Computed values

Hf-Al compound HfAl7 [Fm-3m] / DFT-r2SCAN / E_hull: 72 meV per atom / cohesive energy of the solid: 4.09 eV per atom / Fermi-level density of states: 0.50 per eV per atom / bare linear specific-heat coefficient γ_b: 9.52 mJ/(mol K²) / mass per unit volume: 4.59 g/cm3 / DFT+SOC formation energy: -0.148 eV per atom
U3Pt4 [R-3] / DFT-r2SCAN / E_hull: 18 meV per atom / cohesive energy of the solid: 6.47 eV per atom / Fermi-level density of states: 1.33 per eV per atom / bare linear specific-heat coefficient γ_b: 21.91 mJ/(mol K²) / mass per unit volume: 16.72 g/cm3 / DFT+SOC formation energy: -0.873 eV per atom